DFT results

[r²SCAN+rVV10] La29As24Te4Se3 (C2/m): theoretical band gap = 0.0 eV
[r2SCAN] SnTiMg2O6 (R3): theoretical band gap = 3.7 eV
[HSE06] OsPaCo2O8 (Cmmm): theoretical band gap = 1.1 eV
[HSE06] In3AuSr4 (Pmm2): theoretical band gap = 0.0 eV
[HSE06] Mn5O8 (C2/m): theoretical band gap = 2.3 eV
[HSE06] Ru2NiBaO8 (C2/m): theoretical band gap = 2.1 eV
[DD-r²SCANH] CdZn4S4Se (I-4m2): theoretical band gap = 3.2 eV
[PBEsol0] LiTeO3F (C2/m): theoretical band gap = 4.9 eV